First-principles data

1. Zr6B2CS3 (C2/m): r²SCAN N(EF) 0.34 per eV per atom
2. IrNi3Cu3Al (R3m): r²SCAN average DOS within approximately ±0.2 eV of the Fermi level 0.746 states/eV per atom
3. Ta2W2Se5Te3 (P1), point defect v_{W}× (next to 3 Se and 3 Te), pure-element reservoirs, 24-atom supercell: rev-vdW-DF2 ΔEf 1.8 eV
4. Y3Fe2B2N3 (100) surface (I4/mmm), 3.4 Å thick film: r²SCAN average DOS within approximately ±0.2 eV of the Fermi level 0.423 states/eV per atom, largest single-site spin moment (m_max) 2.452 Bohr magnetons
5. VPS4 (C2/m): r²SCAN+rVV10 average electron effective mass 7.30 m_0
6. Nb7Pt (R-3m): r²SCAN (remark: metallic, and in good metals electrons carry most of the heat) Pugh ratio (K/G) 2.78, longitudinal wave velocity 5.35 km s⁻¹, transverse wave speed cT 2.64 km s⁻¹, average acoustic velocity 2.96 km s⁻¹, Debye temperature θD 340 K, minimum lattice thermal conductivity 0.88 W/m-K
7. Sr2SiO4 (Fddd): r²SCAN me* (DOS) 0.44 m_0, NC (300 K) 7.3e+18 cm⁻³, energy distance from the lowest conduction band to the next 0.97 eV, hole effective mass 2.7 m_0, hole DOS effective mass 4.8 m_0, effective density of states for holes at T = 300 K 2.7e+20 cm⁻³
8. Ba3Zn2Sb4 (C2/m): r²SCAN ρ_calc 5.63 g/cm^3, energy relative to competing phases 10 meV/atom, E_coh per atom 3.07 eV/atom, density of states at the Fermi level 0.10 per eV per atom